Computed values

| formula | space group | case | method | remark | result |
|---|---|---|---|---|---|
| K₃Cr₂Cl₇ | #139 | - | HSE | - | calculated band gap in one spin channel 6.18 eV |
| ZrNb₃O₆ | #148 | mobile electrons | HSE06+SOC | - | peak thermoelectric power factor per relaxation time at 300 K 12 ×10¹⁰ W/(m K² s); peak thermoelectric power factor per relaxation time at 600 K 12 ×10¹⁰ W/(m K² s); peak thermoelectric power factor per relaxation time at 900 K 10 ×10¹⁰ W/(m K² s) |
| cubic ZnSe(100)/tetragonal Ga₂AsP(001) [zincblende (100)] heterostructure, coincidence cell 4 | - | - | r²SCAN+rVV10 with dielectric-dependent hybrid r²SCAN band edges | not checked against measurements | VBO (ZnSe relative to Ga₂AsP) -0.60 eV; CBO (ZnSe relative to Ga₂AsP) 0.31 eV |
| SrRhAgGe | #129 | - | r²SCAN | - | unscreened plasma frequency 4.11 eV; Fermi velocity vF (rms) 5.70 ×10⁵ m/s; ρ·λ 18.7 ×10⁻¹⁶ Ω m²; lowest Drude plasma frequency 3.09 eV; maximum plasma energy ħω_p 4.53 eV; product of bulk resistivity and mean free path (ρ0λ) along the optimal axis 16.4 ×10⁻¹⁶ Ω m² |
| Ba₂Al₇Ge | #115 | neutral C interstitial, simulation box of 40 atoms | r²SCAN+SOC | - | D(E) averaged from about 0.4 eV below to about 0.4 eV above EF 0.256 states/eV per atom |
| BaCu₂O₂ | #141 | temperature: 900, bands: hse06, carriers: electrons, doping: 19 | strained cells' levels (r²SCAN, without spin-orbit coupling) | - | deformation potential Ξ of the conduction band 2.0 eV |
| C14H6Ag2N2O10U | P-1 | - | r²SCAN+rVV10 | - | calculated bandgap 1.74 eV |
| cubic Mn₂FeGa | - | (001) biaxial strain, ε = -1% | PET-OMat-S (machine-learned potential) | - | wavenumber of the lowest-lying optical phonon at the Brillouin zone centre (negative if imaginary) 193.7 1/cm |
| CsCoO2 | Fdd2 | - | r²SCAN+U | - | largest altermagnetic band splitting 0.36 eV; average altermagnetic spin splitting 0.045 eV; energy gain of the most stable altermagnetic configuration over the lowest non-altermagnetic one 67.9 meV per magnetic atom |
| NaLa₂CuS₄ | #63 | - | r²SCAN+rVV10 | - | unsigned quadrupole coupling constant (QCC) of La 7.46 MHz; highest-frequency La NQR line 1.48 MHz; EFG Vzz (Cu) 1.05 ×10²¹ V/m²; EFG asymmetry parameter η at the Cu site 0.70; unsigned quadrupole coupling constant (QCC) of Cu 5.56 MHz; highest-frequency Cu NQR line 3.00 MHz |
| Rb₂U₃O₈(IO₃)₄ | #2 | - | r²SCAN | - | bulk/shear modulus ratio 1.38; P-wave velocity VP 2.73 km s⁻¹; transverse sound velocity 1.66 km s⁻¹; average elastic wave velocity vm 1.83 km s⁻¹; θ_Debye 211 K; κph,min 0.50 W m⁻¹ K⁻¹ |
| Ag₅AuSn₄Sb₄ | #2 | - | PET-MAD-S 1.6 (machine-learned potential) | doubtful: a label or description may not fit the structure that was computed | mixing energy relative to Au₃Sn₂Sb₂ and Ag₃Sn₂Sb₂ in the C2/m structure -0.424 meV atom⁻¹ |
| Sc₂CuAgSe₄ | #8 | at a pressure of 1.5 GPa | GGA-PBEsol | doubtful | total (electronic + ionic) dielectric constant 20.7 |
| YInWO₆ | #102 | - | r²SCAN | - | largest linear electro-optic coefficient 4.97 pm/V; (n³r)_max 54.3 pm/V; maximum n³r/ε with ε along the applied field 2.52 pm/V |
| La₂RhGa₃ | #8 | - | r²SCAN | - | rigidity modulus 23.4 GPa; modulus of elasticity in tension 63.3 GPa; Poisson's ratio 0.35; crystallographic density Dx 7.27 g cm⁻³; K 69.6 GPa; universal elastic anisotropy (AU) 1.7 |
| Y₄Pd₁₂Si | #229 | - | r²SCAN | - | atomic volume 17.2 A^3/atom |
| FeSc(AsO4)2 | I-4m2 | - | r²SCAN+U | - | phonon free energy Fph(50 K) 75 meV atom⁻¹; phonon free energy Fph(100 K) 74 meV atom⁻¹; phonon free energy Fph(200 K) 66 meV atom⁻¹; phonon free energy Fph(298 K) 50 meV atom⁻¹; phonon free energy Fph(600 K) -31 meV atom⁻¹; phonon free energy Fph(1000 K) -193 meV atom⁻¹ |
| cobalt distannide | #64 | - | r²SCAN | - | formation energy 0.07 eV per atom |
| Ca₂HfTiO₆ | #14 | - | r²SCAN | - | effective electron mass at 2° to the a direction 1.4 mₑ; effective mass of electrons in the plane perpendicular to that direction 1.3 mₑ |
| TaZnGa2 | I-4m2 | - | r²SCAN | - | formation energy -0.17 eV per atom |
| TaNiB2 | Pnma | - | r²SCAN | - | rigidity modulus 197 GPa; modulus of elasticity in tension 486 GPa |
| niobium digermanide | #139 | - | GGA-PBEsol | - | compression modulus 155 GPa |
| ordered Zr₀.₅Ti₀.₅O₂ | #13 | p-type carriers | r²SCAN+SOC | - | peak thermoelectric power factor per relaxation time at 300 K 15 ×10¹⁰ W/(m K² s); peak thermoelectric power factor per relaxation time at 600 K 41 ×10¹⁰ W/(m K² s); peak thermoelectric power factor per relaxation time at 900 K 55 ×10¹⁰ W/(m K² s) |
| LuWN₂ (110) surface | #62 | - | r²SCAN+rVV10 | - | vacuum work function 3.63 eV |
| CuZn₂GeSe₄ | #121 | - | r²SCAN | - | real permittivity ε′ at 633 nm 7.5; ε2 at 633 nm 4.2 |
| AgAlGeO4 | I-4 | -2.4% biaxial strain in the (001) plane | SCAN | - | electron band mass 0.61 mₑ |
| Sc2S2Te | Immm | - | HSE | - | atomic volume 25.1 A^3/atom |
| Sc6SbAs2Te3 | C2/m | - | r²SCAN | - | Sc 3d electron count per atom (filled states) 1.9; occupied Sc 3d band center relative to the Fermi level -2.82 eV; Sb 5s electron count per atom (filled states) 1.6; occupied Sb 5s band center relative to the Fermi level -10.02 eV; Sb 5p electron count per atom (filled states) 4.0; occupied Sb 5p band center relative to the Fermi level -3.05 eV |
| Rb₂YPuO₄ | #10 | - | r²SCAN | - | separation of the two highest valence bands in the VBM spin channel 0.02 eV |
| orthorhombic dibarium silicate | #62 | interstitial O | DD-RSH-CAM | - | E(+/0) - E_VBM 2.23 eV; E_CBM - E(+/0) 5.98 eV; E(0/2-) - E_VBM 4.32 eV; E_CBM - E(0/2-) 3.89 eV |
| zirconium orthogermanate | #8 | lattice fixed to that of TiGeO₄ | PBEsol+U | doubtful | orientationally averaged effective hole mass (harmonic average) 6.789 mₑ |
| orthorhombic ScAlN₂(010) [wurtzite (10-10)]/cubic Ge(111) heterostructure, coincidence cell 3 | - | - | r²SCAN+rVV10 with HSE06 band edges | - | VBO (ScAlN₂ relative to Ge) -2.65 eV; CBO (ScAlN₂ relative to Ge) 0.885 eV |